LaRhP (P63/mmc) by TM => volume of the conventional unit cell (Z = 2) 121.1 Å³
Mn16SiGe (No. 12) by PBEsol => volume of the conventional unit cell (36 atoms) 381.7 Å³
Cs2HgSe2 (Pbam) by PBEsol => volume of the conventional unit cell 397.3 Å³, number of atoms in the cell 10
1T-TaS2 (P-3m1) by HSE06+D3(BJ) => volume of the conventional unit cell 53.89 Å³, number of formula units Z 1, volume per atom 17.96 Å³
Cs2KRbAs6 (Fmm2) by r2SCAN+D4 => volume of the conventional unit cell (40 atoms) 1470 Å³
HgMgSi2P4 (No. 82) by r2SCAN+rVV10 => volume of the conventional unit cell 333.1 Å³, number of formula units Z 2, volume per atom 20.82 Å³
MoKS2 (No. 10) by r²SCAN => volume of the conventional unit cell (Z = 2) 252.6 Å³, volume per atom 31.57 Å³
MoNb2Ta2P5 (No. 187) by PBEsol => volume of the conventional unit cell (20 atoms) 304.7 Å³, volume per atom 15.23 Å³